DFT results

Task: estimate the SevenNet-0 (machine-learned potential) result for ordered K1.5Na0.5O in P-4m2.
Answer: lowest zone-center optical phonon frequency (negative if imaginary) -29.98 cm^-1

Task: estimate the DFT (r2SCAN) result for In2LaPt9 in R-3m.
Answer: spectral reflectance R(λ) at 450 nm 59 %, spectral reflectance R(λ) at 550 nm 63 %, spectral reflectance R(λ) at 633 nm 67 % and spectral reflectance R(λ) at 650 nm 68 %

Q: What does r2SCAN+rVV10 give for tetragonal CuAl2 (101) deposited on orthorhombic CuSbS2 (001)?
A: The minimum atom–atom distance between film and substrate is 2.28 Å and the interface dipole Δ is 0.10 eV.

Q: What does DFT (r2SCAN) give for ordered Rb0.5K0.5HI2 in I422 (ε_[100] = -1.5%, uniaxial)?
A: The strain energy is 0.444 meV per atom and the uniaxial stress (+ tensile, − compressive) is -0.242 GPa.